DFT results

Crystal & Space group & Method & Result \\
\hline
magnesium chromium nitride (Mg$_{6}$CrN$_{5}$) & P6$_{3}$/mcm & r²SCAN & hole mass (in the ab plane) 32 m_e \\
yttrium americium vanadium oxide (Y$_{3}$AmV$_{4}$O$_{16}$) & C222 & r²SCAN & hole mass (along a) 16 m_e \\
cesium holmium thulium telluride (Cs$_{3}$Ho$_{2}$TmTe$_{6}$) & C2/m & r2SCAN+rVV10 & hole mass (along b) 0.37 m_e; hole mass (along a) 0.37 m_e; hole mass (normal to the ab plane) 2.8 m_e \\
C$_{20}$H$_{14}$ClNO$_{3}$ & P$\bar{1}$ & r2SCAN+rVV10 & hole mass (at 9° from [1−10]) 4.2 m_e; hole mass (at 24° from [110]) 18 m_e \\
potassium gallium sulfide (KGaS$_{2}$) & C2/c & r²SCAN & hole mass (along a) 1.4 m_e; hole mass (along b) 1.4 m_e \\
CsBiSiO4 & P21/m & r²SCAN & hole mass (along b) 2.7 m_e; hole mass (at 2° from a) 3.3 m_e; hole mass (at 2° from the normal to the ab plane) 41 m_e \\
Tl2RuCl2F4 & P-1 & r²SCAN & hole mass (at 12° from [101]) 6.9 m_e; hole mass (at 6° from the normal to the ac plane) 19 m_e \\
GdLaH$_{2}$I$_{4}$ & P$\bar{6}$m2 & r2SCAN+rVV10 & hole mass (in the ab plane) 1.6 m_e \\